Calculated properties

Within MACE-MPA-0 (machine-learned potential), Ni2SnY2 (space group No. 71) is found to have a conventional cell volume of 201.3 Å³ and a number of formula units Z of 2. Br2Pb3Sb2Se5 (space group No. 164) was studied in HSE06+D3, where its unit cell volume (12 atoms) equals 339.2 Å³. Within r2SCAN+rVV10, As8Cd7Sb8Sn8Zr (space group No. 1) is found to have a unit-cell volume of 1000 Å³ and a number of formula units Z of 1. Within r2SCAN, Al3Ga2NiTh3 (space group No. 189) is found to have a unit cell volume of 192.7 Å³, a number of atoms in the cell of 9 and a volume per atom of 21.41 Å³. Li2O4RhY (space group No. 10) was studied in PBEsol, where its cell volume equals 82.90 Å³ and its number of atoms in the cell equals 8. Bi8K2Se13 (space group No. 12) was studied in r2SCAN+rVV10, where its volume of the conventional unit cell (46 atoms) equals 1375 Å³. Within vdW-DF-cx, H2Mg2O3 (space group P-3m1) is found to have a unit cell volume of 60.68 Å³, a number of formula units Z of 1 and a volume per atom of 8.668 Å³. Hf2ZrCrN2 (space group Amm2) was studied in r2SCAN, where its conventional cell volume equals 172.0 Å³ and its number of formula units Z equals 2.